Formula	Space group	Theory	Remark	Result
Ir₃Mn₄RhSi₄	No. 6	DFT-PBEsol	another spin order may be lower	total magnetic moment 14.00 μB/formula unit
Os₉Rh₂Ta₅W₄	No. 87	DFT-PBE	-	magnetic moment per formula unit 0.00 μB
GaInSe₂	No. 187	r2SCAN+rVV10	-	magnetic moment per formula unit 0.00 μB
CoI₄Tl₂	No. 4	DFT-r2SCAN	-	magnetic moment per formula unit 0.00 μB
Ca₂Zn₁₇	No. 166	DFT-r2SCAN	-	net magnetisation per formula unit 0.00 Bohr magnetons
IrMg₃O₆	No. 148	r2SCANh	-	total spin moment 0.00 μB/formula unit
BLaNV	No. 129	DFT-PBEsol	-	total magnetic moment 0.40 μB/formula unit
Ir₃RhSi₂	No. 115	DFT-r2SCAN	-	total magnetic moment 0.00 μB per formula unit
lithium aluminum tetrafluoride (LiAlF₄)	No. 66	DFT-HSE06	-	total magnetic moment per formula unit 0.00 μB
Fe₂PbSi	No. 123	PBEsol+SOC	another spin order may be lower	total spin moment 3.38 μB per formula unit
Co₈Fe	No. 139	DFT-r2SCAN	-	net magnetic moment 17.49 μB per formula unit
sodium ferrate(V) (Na₃FeO₄)	No. 31	DFT-r2SCAN	-	magnetic moment 0.00 μB per formula unit
Cs₂CuS₄V	No. 44	r2SCAN+rVV10	-	total magnetic moment per formula unit 0.00 μB
As₂Fe₂K	No. 139	DFT-PBEsol	other calculations of this phase find no net moment	magnetic moment per formula unit 1.51 μB
CuAgIrBr6	R3	HSE06+D3(BJ)	another spin order may be lower	total spin moment 1.00 μB per formula unit
Ta3AuC2	P-3m1	DFT-r2SCAN	-	magnetic moment per formula unit 0.00 μB
CuGaMnPt	No. 216	DFT-PBE	-	net moment per formula unit 3.84 μB
Co₄Ga₂Nb₃	No. 164	DFT-r2SCAN	-	magnetic moment 4.96 μB per formula unit
double perovskite Ba₂MgMoO₆	-	r2SCAN+U	-	total magnetic moment 0.00 μB/formula unit
K₂O₄Sr	No. 72	DFT-r2SCAN	-	total magnetic moment 0.00 μB/formula unit
O₆Sb₂SnTe	No. 12	DFT-r2SCAN	-	magnetic moment 0.00 μB per formula unit
CsTl3In4Se6	C2/m	HSE06+D3	-	total spin moment per formula unit 0.00 μB
Br₆CaCs₂Y	No. 164	r2SCAN+rVV10	-	net moment 0.00 μB/formula unit
O₉ScV₃	No. 11	DFT-HSE06	-	net magnetisation per formula unit 0.00 Bohr magnetons